First-principles data

Task: estimate the r2SCAN result for Zr2Zn3Ga3 (Pmmm).
Answer: plasma energy 5.4 eV, root mean square Fermi speed 0.86 ×10⁶ m/s, states of both spins at Fermi level 0.25 per eV per atom, electron phonon coupling lambda 0.23, transport electron phonon coupling 0.25 and phonon energy below which half of the transport coupling lies 18 meV

Q: What does r2SCAN give for TaW3 (P4/mmm)?
A: The plasma energy is 6.7 eV, the root mean square Fermi speed is 0.92 ×10⁶ m/s, the coupling weighted logarithmic mean phonon energy is 18 meV, the coupling weighted root mean square phonon energy is 20 meV, the lambda times mean square phonon energy is 63 meV² and the phonon energy below which half of lambda lies is 20 meV.

Task: estimate the PBEsol + spin-orbit coupling result for BaIrAl2 (Cmcm).
Answer: plasma energy (a) 3.8 eV, plasma energy (b) 2.0 eV and plasma energy (c) 3.5 eV

Task: estimate the r2SCAN result for Sr2IrPt3Al4 (P-4m2).
Answer: plasma energy (a) 4.3 eV and plasma energy (c) 3.5 eV

Task: estimate the r2SCAN result for trigonal Al<sub>4</sub>ZrC<sub>4</sub> (P-3m1, no. 164).
Answer: plasma energy (a) 2.2 eV and plasma energy (c) 0.28 eV

Q: What does PBEsol + spin-orbit coupling give for hexagonal ZrNi<sub>2</sub>Sb (P6<sub>3</sub>/mmc, no. 194)?
A: The plasma energy (a) is 3.5 eV and the plasma energy (c) is 1.7 eV.

Task: estimate the r2SCAN result for tetragonal Al<sub>9</sub>HfSc<sub>2</sub> (P4/mmm, no. 123).
Answer: plasma energy (a) 5.6 eV and plasma energy (c) 5.5 eV

Q: What does r2SCAN give for tetragonal GaRh<sub>4</sub>La<sub>2</sub>Ge<sub>3</sub> (P-4m2, no. 115)?
A: The plasma energy (a) is 4.3 eV and the plasma energy (c) is 2.1 eV.

Q: What does r2SCAN give for tetragonal Ru<sub>2</sub>CaGe<sub>2</sub> (I4/mmm, no. 139)?
A: The plasma energy (a) is 3.3 eV and the plasma energy (c) is 2.2 eV.

Q: What does r2SCAN give for trigonal Zn<sub>2</sub>Rh<sub>3</sub>Hf (P-3m1, no. 164)?
A: The plasma energy is 4.1 eV, the root mean square Fermi speed is 0.55 ×10⁶ m/s, the coupling weighted logarithmic mean phonon energy is 15 meV, the coupling weighted root mean square phonon energy is 18 meV, the lambda times mean square phonon energy is 44 meV² and the phonon energy below which half of lambda lies is 16 meV.

Q: What does PBEsol give for orthorhombic Ti<sub>2</sub>S (Pnnm, no. 58)?
A: The plasma energy is 2.2 eV, the root mean square Fermi speed is 0.20 ×10⁶ m/s, the states of both spins at Fermi level is 0.65 per eV per atom, the electron phonon coupling lambda is 0.35, the transport electron phonon coupling is 0.35 and the phonon energy below which half of the transport coupling lies is 27 meV.

Q: What does r2SCAN give for ThSi2-type BaGe<sub>2</sub>?
A: The plasma energy is 2.7 eV, the root mean square Fermi speed is 0.45 ×10⁶ m/s, the coupling weighted logarithmic mean phonon energy is 10 meV, the coupling weighted root mean square phonon energy is 12 meV, the lambda times mean square phonon energy is 130 meV² and the phonon energy below which half of lambda lies is 9.5 meV.

Q: What does r2SCAN give for tetragonal ScGe (I4<sub>1</sub>/amd, no. 141)?
A: The plasma energy is 3.0 eV, the root mean square Fermi speed is 0.29 ×10⁶ m/s, the states of both spins at Fermi level is 0.76 per eV per atom, the electron phonon coupling lambda is 0.42, the transport electron phonon coupling is 0.46 and the phonon energy below which half of the transport coupling lies is 21 meV.

Q: What does r2SCAN give for SrIrGa6 (P4/mmm)?
A: The plasma energy is 5.2 eV, the root mean square Fermi speed is 0.80 ×10⁶ m/s, the coupling weighted logarithmic mean phonon energy is 12 meV, the coupling weighted root mean square phonon energy is 15 meV, the lambda times mean square phonon energy is 120 meV² and the phonon energy below which half of lambda lies is 13 meV.

Q: What does r2SCAN give for ZrNiAl-type AlPdTb?
A: The plasma energy (a) is 3.1 eV and the plasma energy (c) is 5.0 eV.

Q: What does PBEsol + spin-orbit coupling give for tetragonal Ir<sub>2</sub>BaP<sub>2</sub> (I4/mmm, no. 139)?
A: The plasma energy (a) is 4.1 eV and the plasma energy (c) is 4.0 eV.

Q: What does PBEsol + spin-orbit coupling give for hexagonal Al<sub>3</sub>PtSc<sub>3</sub>Ge<sub>2</sub> (P-62m, no. 189)?
A: The plasma energy is 3.0 eV, the root mean square Fermi speed is 0.35 ×10⁶ m/s, the coupling weighted logarithmic mean phonon energy is 19 meV, the coupling weighted root mean square phonon energy is 24 meV, the lambda times mean square phonon energy is 270 meV² and the phonon energy below which half of lambda lies is 23 meV.

Task: estimate the r2SCAN result for MgRh6P4 (P-6m2).
Answer: plasma energy 2.6 eV, root mean square Fermi speed 0.31 ×10⁶ m/s, states of both spins at Fermi level 0.35 per eV per atom, electron phonon coupling lambda 0.51, transport electron phonon coupling 0.56 and phonon energy below which half of the transport coupling lies 14 meV

Q: What does PBEsol + spin-orbit coupling give for MoSi2-type Ni<sub>2</sub>Ta?
A: The plasma energy is 4.2 eV, the root mean square Fermi speed is 0.44 ×10⁶ m/s, the coupling weighted logarithmic mean phonon energy is 15 meV, the coupling weighted root mean square phonon energy is 18 meV, the lambda times mean square phonon energy is 100 meV² and the phonon energy below which half of lambda lies is 18 meV.

Task: estimate the r2SCAN result for trigonal HgSb<sub>2</sub> (P-3m1, no. 164).
Answer: plasma energy (a) 4.8 eV and plasma energy (c) 5.6 eV

Task: estimate the r2SCAN result for rhombohedral Ti<sub>5</sub>Ga<sub>2</sub>N<sub>3</sub> (R-3m, no. 166).
Answer: plasma energy 2.9 eV, root mean square Fermi speed 0.27 ×10⁶ m/s, states of both spins at Fermi level 0.54 per eV per atom, electron phonon coupling lambda 0.55, transport electron phonon coupling 0.53 and phonon energy below which half of the transport coupling lies 32 meV

Q: What does r2SCAN give for YNi3Ga2 (P6/mmm)?
A: The plasma energy is 4.0 eV, the root mean square Fermi speed is 0.44 ×10⁶ m/s, the coupling weighted logarithmic mean phonon energy is 15 meV, the coupling weighted root mean square phonon energy is 18 meV, the lambda times mean square phonon energy is 94 meV² and the phonon energy below which half of lambda lies is 15 meV.

Task: estimate the r2SCAN result for LiN (Immm).
Answer: plasma energy 3.8 eV, root mean square Fermi speed 0.53 ×10⁶ m/s, states of both spins at Fermi level 0.18 per eV per atom, electron phonon coupling lambda 0.28, transport electron phonon coupling 0.35 and phonon energy below which half of the transport coupling lies 34 meV

Task: estimate the r2SCAN result for YNiGa (Pnma).
Answer: plasma energy (a) 3.6 eV, plasma energy (b) 4.0 eV and plasma energy (c) 2.9 eV